| compound | symmetry | system | functional | remark | result |
|---|---|---|---|---|---|
| La₄SnSbSe₂ | P2/m | - | r2SCAN+rVV10 | - | elastic constant (C44) 49.9 GPa; elastic constant (C55) 50.1 GPa; elastic constant (C66) 37.6 GPa; elastic constant (C15) -22.6 GPa; elastic constant (C25) 18.9 GPa; elastic constant (C35) 0.9 GPa |
| Y₆Ge₃Se₂Te | C2/m | neutral selenium vacancy, 36-atom host supercell | r2SCAN+D3(BJ)-ATM | - | density of states within about 0.4 eV of the Fermi level 0.229 states/eV per atom |
| Ba₂RhPtN | P4/mmm | - | r2SCAN+rVV10 | - | volume 23.8 Å³/atom |
| Ca3SeS2 | P-3m1 | F on S's site, in the growth that favours it most | r2SCAN with HSE06 band edges | - | formation energy with Fermi level at valence band top (charge +1) -1.74 eV; formation energy with Fermi level at valence band top (charge 0) 1.32 eV |
| Pb₂MnSi₂O₇Br | P4bm | - | HSE | - | Young's modulus in HSE06 112 GPa; shear modulus 44.5 GPa; bulk modulus in HSE06 75 GPa; polycrystalline Poisson's ratio 0.252 |
| Nb₃GaC | Cmcm | - | r²SCAN | - | bulk modulus 209 GPa |
| BaOsO₅ | Imm2 | Mössbauer signal from 189Os nuclei | r²SCAN | - | isomer shift against a source of ¹⁸⁹Ir (Os) -3.14 mm/s |
| TaIr₂Cu | I4/mmm | (100) surface, 7.9 Å slab | rev-vdW-DF2 | doubtful | density of states within about 0.2 eV of the Fermi level 0.773 states/eV per atom |